Computed values

## Dy2CuGe4O12 (P-1, no. 2)
r2SCAN results
unit cell volume: 250.4 Å³
number of formula units Z: 1

## Al4SeS3 (P3m1)
PBE+D3(BJ) results
unit cell volume: 177.8 Å³
number of formula units Z: 1